DFT results

r²SCAN predicts that dinickel boride (Ni₂B) in C2/m has a mean Bader charge (Ni) of 0.10 e and a mean Bader charge (B) of -0.21 e.

r2SCAN+rVV10 gives ScTlLi₂I₆ in R3 a mean Bader charge (Li) of 0.91 e, a mean Bader charge (Tl) of 0.59 e, a mean Bader charge (Sc) of 1.81 e and a mean Bader charge (I) of -0.70 e.

r2SCAN+rVV10 gives tin(II) metaphosphate (SnP₂O₆) in Pbca a mean Bader charge (Sn) of 1.56 e, a mean Bader charge (P) of 3.87 e and a mean Bader charge (O) of -1.55 e.

r²SCAN gives Zn₃Pd₂Mg₄ in P3̄m1 a mean Bader charge (Mg) of 1.56 e, a mean Bader charge (Pd) of -1.95 e and a mean Bader charge (Zn) of -0.78 e.

r²SCAN gives Fe₆TiP₄ in P6̄m2 a mean Bader charge (Ti) of 1.51 e, a mean Bader charge (Fe) of 0.34 e and a mean Bader charge (P) of -0.88 e.

r²SCAN predicts that InMg₃Ba₄ in P4/mmm has a mean Bader charge (Ba) of 0.96 e, a mean Bader charge (Mg) of -0.84 e and a mean Bader charge (In) of -1.32 e.

r²SCAN gives KAlSi3O8 in P-1 a mean Bader charge (K) of 0.90 e, a mean Bader charge (Al) of 2.59 e, a mean Bader charge (Si) of 3.35 e and a mean Bader charge (O) of -1.69 e.

r²SCAN gives Co₅Mg₂P₃ in Cmc2₁ a mean Bader charge (Mg) of 1.65 e, a mean Bader charge (Co) of -0.10 e and a mean Bader charge (P) of -0.94 e.

r²SCAN predicts that AlZn₃Au₄Sr₂ in P4̄m2 has a mean Bader charge (Sr) of 1.45 e, a mean Bader charge (Au) of -1.31 e, a mean Bader charge (Zn) of 0.29 e and a mean Bader charge (Al) of 1.46 e.

r2SCAN+rVV10 predicts that FeK₄Se₄ in P4₂/nmc has a mean Bader charge (K) of 0.80 e, a mean Bader charge (Fe) of 0.96 e and a mean Bader charge (Se) of -1.04 e.

r²SCAN gives Ac₂SeO₆ in Fm3̄m a mean Bader charge (Ac) of 2.33 e, a mean Bader charge (Se) of 2.85 e and a mean Bader charge (O) of -1.25 e.

r²SCAN predicts that Au₄AgPd in C2/m has a mean Bader charge (Pd) of 0.04 e, a mean Bader charge (Ag) of 0.27 e and a mean Bader charge (Au) of -0.08 e.